DFT results

We ran r²SCAN on TaHfInC in P-3m1, trigonal and found that its volume of the unit cell is 131.9 Å³, its number of formula units Z is 2 and its volume per atom is 16.49 Å³.
We ran GGA-PBEsol on TiRu2 in I41/amd, tetragonal and found that its unit cell volume (Z = 8) is 337.1 Å³.
We ran PBEsol+D3(BJ) on SrP6 in Fddd, orthorhombic and found that its unit-cell volume is 1059 Å³ and its number of atoms in the cell is 56.
When SiS2F12 in R-3m, rhombohedral is calculated with HSE06+D3, the unit cell volume (hexagonal axes, Z = 3) is 706.5 Å³.